Computed values

When Cr2GaC MAX phase (P63/mmc) is calculated with GGA-PBEsol, the D(E) averaged from about 0.4 eV below to about 0.4 eV above EF is 0.901 states/eV per atom. We ran r2SCAN+SOC on neutral Ta on the Cu site in Ta₃Cu (Pm-3n, no. 223) (32 atoms/cell) and found that its D(E) averaged from about 0.4 eV below to about 0.4 eV above EF is 0.957 states/eV per atom.